Simulation summary

[DFT (r2SCAN)] YHf3N4 (R-3m), (01-18) surface: workfunction = 1.9 eV
[r2SCAN+rVV10] Rb2Te2 (No. 189): elastic modulus c11 = 23.5 GPa, elastic modulus c12 = 13.9 GPa, elastic modulus c13 = 8.0 GPa, elastic modulus c33 = 21.2 GPa, elastic modulus c44 = 8.3 GPa
[DFT (r2SCAN)] AgBC4N4 (No. 215): K0 = 37 GPa
[DFT (r2SCAN)] BaNb2O3(PO4)2 (No. 167): Ba RMS displacement per axis at 298 K = 0.107 Å, Nb RMS displacement per axis at 298 K = 0.073 Å, P RMS displacement per axis at 298 K = 0.072 Å, O RMS displacement per axis at 298 K = 0.100 Å
[DFT (r2SCAN)] FeSn4 (I4/mmm): resistivity–mean free path product along the worst axis = 23.3 ×10⁻¹⁶ Ω m², spin polarization of the current = 49 %
[LAK] higher manganese silicide Mn4Si7, -0.8% uniaxial deformation along [001] (remark: doubtful): orientationally averaged effective hole mass (harmonic average) = 2.426 m_e
[DD-RSH-CAM] Ge3TeSe2 (P3m1), Te on Ge's site, site 1b at 1/3 2/3 0.32 (remark: further charges may be stable): trap level Et − Ev (2+/0) = 0.28 eV, trap depth Ec − Et (2+/0) = 0.27 eV
[rigid-ion Morse (force field)] SnGe2O6 (No. 162): frequency of the lowest Γ-point optical mode (negative values denote imaginary frequencies) = 188.2 cm⁻¹
[DFT (r2SCAN)] PbTcO4Cl (No. 31): VB1–VB2 splitting = 0.11 eV
[hybrid DFT (HSE06)] Rb2LiUBr6 (No. 225): calculated energy band gap = 2.8 eV
[DFT (r2SCAN)] V2FeCo (P4/mmm): magnetization M = 0.3 μB per atom
[DFT (r2SCAN)] NaSr2Ge3O8(OH) (P-1), (100) surface: surface ionization potential = 7.4 eV
[DFT (r2SCAN)] LiSiBO4 (11-20) surface (No. 146): E_surf = 1.1 J m-2
[DFT (r2SCAN)] Nb2FePdSn2 (I-42d), 57Fe Mössbauer spectrum: Fe isomer shift relative to α-Fe = -0.09 mm/s, quadrupole splitting ΔEQ of Fe = 0.14 mm/s, EFG tensor eigenvalue Vzz for Fe = 0.85 ×10²¹ V/m², ηQ(Fe) = 0.00
[DFT (r2SCAN)] Mn1.5Cr0.5B (I4/mcm), random alloy: mean abs. μ_spin in Cr spheres = 1.19 μB, mean abs. μ_spin in Mn spheres = 2.07 μB
[HSE12s] CePtSi (No. 109): calculated energy band gap = 0.0 eV [measured: band gap 0 eV (a metal, no gap)]
[r2SCAN with HSE06 band edges] cubic SnO2 (No. 205), O-site F, in the growth regime where the defect forms most readily: formation energy with the Fermi level at midgap = -1.34 eV
[r2SCAN+rVV10] BaSnAs2 (No. 140): imaginary part of the interband dielectric function at 0.5 eV = 0.01, imaginary part of the interband dielectric function at 0.75 eV = 0.00, imaginary part of the interband dielectric function at 1 eV = 0.10, imaginary part of the interband dielectric function at 1.25 eV = 0.23, imaginary part of the interband dielectric function at 1.5 eV = 0.93, imaginary part of the interband dielectric function at 2 eV = 8.4
[HSE06+SOC] Ca3VN3 (No. 63), p-type conduction: Seebeck coefficient (1e+18 cm⁻³ doping, 900 K) = 795 μV/K, Seebeck coefficient (1e+19 cm⁻³ doping, 900 K) = 596 μV/K, Seebeck coefficient (1e+20 cm⁻³ doping, 900 K) = 397 μV/K, Seebeck coefficient (1e+21 cm⁻³ doping, 900 K) = 193 μV/K
[r2SCAN+SOC] Sr2BiSbO6 (No. 12), electrons as charge carriers: maximum PF/τ at 300 K with a Seebeck coefficient of at least 100 μV/K in magnitude = 5.7 ×10¹⁰ W/(m K² s), maximum PF/τ at 600 K with a Seebeck coefficient of at least 100 μV/K in magnitude = 27 ×10¹⁰ W/(m K² s)
[r2SCAN+rVV10] FrMnAs (No. 129): electron mass m* in the basal (ab) plane = 0.17 m_e, electron m* (∥ c) = 0.26 m_e
[DFT (r2SCAN)] CuIn5 (I4/mcm): Cu–In nearest-neighbor distance = 2.85 Å
[r2SCAN+SOC] RbBiS2 (R-3m), holes (remark: The undoped crystal's own electrons and holes change the coefficient by 10 μV/K or more up to 10¹⁸ per cm³ at 900 K, and the second set's often at heavier doping and lower temperature too. Those values hang on the gap, and on giving electrons and holes the same relaxation time. r2SCAN usually makes a gap too narrow. HSE06 gives these bands a gap of 1.49 eV): Seebeck coefficient (1e+18 cm⁻³ doping, 600 K) = 826 μV/K, Seebeck coefficient (1e+19 cm⁻³ doping, 600 K) = 628 μV/K, Seebeck coefficient (1e+20 cm⁻³ doping, 600 K) = 430 μV/K, Seebeck coefficient (1e+21 cm⁻³ doping, 600 K) = 230 μV/K
[HSE06+SOC] β-Ge3N4, p-type conduction: Seebeck coefficient (1e+18 cm⁻³ doping, 900 K) = 801 μV/K, Seebeck coefficient (1e+19 cm⁻³ doping, 900 K) = 602 μV/K, Seebeck coefficient (1e+20 cm⁻³ doping, 900 K) = 404 μV/K, Seebeck coefficient (1e+21 cm⁻³ doping, 900 K) = 204 μV/K